First-principles data

At the DFT (r2SCAN) level, Rb2TiF6 (space group No. 186) shows a hole effective mass in the ab plane of 28 m0 and a mh* along c of 38 m0. According to r²SCAN+rVV10, RbZnScBr6 (space group No. 149) has a hole effective mass in the ab plane of 2.5 m0. At the r²SCAN+U level, NiPuF6 (space group No. 148) shows a mh* along c of 42 m0. According to r²SCAN+rVV10, RbLi2(NH2)3 (space group No. 63) has a mh* along c of 0.76 m0, a mh* along b of 8.1 m0 and a m*h,a of 19 m0. At the DFT (r2SCAN) level, MgZnGe2O6 (space group C2/c) shows an effective mass of holes at an angle of 2° to [10−1] of 1.8 m0, a hole eff. mass (23° from ab-plane normal) of 7.9 m0 and a mh* along b of 8.3 m0. At the DFT (r2SCAN) level, SrFePtO6 (space group No. 149) shows a hole effective mass in the ab plane of 4.2 m0 and a mh* along c of 20 m0. At the r²SCAN+rVV10 level, Rb3LiCe2Se6 (space group C2/m) shows a hole effective mass at 4 degrees from the crystallographic a direction of 2.1 m0, a mh* along b of 2.2 m0 and a hole eff. mass (4° from ab-plane normal) of 12 m0. According to DFT (r2SCAN), Cs4AmF10 (space group No. 12) has a hole eff. mass (3° from ab-plane normal) of 15 m0. At the r²SCAN+rVV10 level, In2SnSe4 (space group No. 111) shows a hole effective mass in the ab plane of 0.79 m0 and a mh* along c of 0.63 m0. At the DFT (r2SCAN) level, Cs2CaTa2O7 (space group No. 139) shows a hole effective mass in the ab plane of 2.1 m0. According to r²SCAN+rVV10, PbPdBr6 (space group No. 15) has a hole effective mass at 10 degrees from the direction perpendicular to the bc plane of 2.5 m0, a mh* along b of 2.9 m0 and a hole band mass in a direction inclined at 10° to [001] of 6.0 m0. According to r²SCAN+rVV10, AgSb2 (space group No. 14) has a hole effective mass at 11 degrees from the crystallographic a direction of 0.20 m0, a mh* along b of 0.28 m0 and a hole eff. mass (11° from ab-plane normal) of 0.68 m0.